Task: estimate the PBEsol result for tetragonal ZrSi₃O₈ [P4̄m2].
Answer: conventional cell volume (Z = 1) 239.5 Å³